DFT results

Within DFT-r2SCAN, In1 N1 Y2 (space group R$\bar{3}$m, #166) is found to have a conventional cell volume (hexagonal axes, Z = 3) of 253.6 Å³.
Within MACE-MPA-0 (machine-learned potential), V2 W1 (space group Fd$\bar{3}$m, #227) is found to have a volume of the conventional unit cell of 344.5 Å³ and a number of atoms in the cell of 24.
Pt2 Sc1 Si2 (space group P4/nmm, #129) was studied in DFT-r2SCAN, where its unit cell volume (10 atoms) equals 161.4 Å³.
Ni3N (space group P6322) was studied in DFT-r2SCAN, where its unit cell volume equals 76.79 Å³, its number of atoms in the cell equals 8 and its volume per atom equals 9.598 Å³.
La1 O6 Ru2 Sc1 (space group C2/m, #12) was studied in MACE-MPA-0 (machine-learned potential), where its volume of the conventional unit cell equals 246.3 Å³ and its number of atoms in the cell equals 20.
Within optPBE-vdW, Ag1 Sn1 (space group Cmcm, #63) is found to have a volume of the unit cell of 185.1 Å³, a number of atoms in the cell of 8 and a volume per atom of 23.14 Å³.
Within DFT-PBE, Sr2NdIn (space group Fm-3m) is found to have a cell volume V (Z = 4) of 606.7 Å³ and a volume per atom of 37.92 Å³.
Within DFT-PBEsol, hcp iron (space group P6$_3$/mmc, #194) (remark: doubtful) is found to have a cell volume V of 19.60 Å³ and a number of atoms in the cell of 2.
Within MEAM (force field), L12 FePd$_3$ (space group Pm$\bar{3}$m, #221) is found to have a unit cell volume of 56.92 Å³ and a number of formula units Z of 1.
nickel germanide (NiGe) (space group P2$_1$3, #198) was studied in SevenNet-0 (machine-learned potential), where its unit-cell volume equals 104.1 Å³, its number of atoms in the cell equals 8 and its volume per atom equals 13.02 Å³.
Cu1 O2 Pb1 (space group P4/mmm, #123) was studied in DFT (LDA), where its unit cell volume (4 atoms) equals 51.87 Å³.
N5 Nb4 (space group I4/m, #87) was studied in PET-OMat-S (machine-learned potential), where its volume of the conventional unit cell equals 207.7 Å³, its number of formula units Z equals 2 and its volume per atom equals 11.54 Å³.
Within DFT-r2SCAN, Hf2 Se3 (space group C2/c, #15) is found to have a unit cell volume (Z = 4) of 447.4 Å³ and a volume per atom of 22.37 Å³.
Within rev-vdW-DF2, Ag1 I4 (space group C2/m, #12) is found to have a volume of the unit cell of 808.5 Å³ and a number of atoms in the cell of 20.
Cd8 S4 Se1 Te3 (space group P3m1, #156) was studied in Stillinger-Weber (force field), where its unit cell volume equals 453.9 Å³, its number of formula units Z equals 1 and its volume per atom equals 28.37 Å³.
C$_{12}$H$_8$MnN$_6$O$_5$ (space group P$\bar{1}$, #2) was studied in r2SCAN+rVV10, where its cell volume V equals 627.2 Å³ and its number of formula units Z equals 2.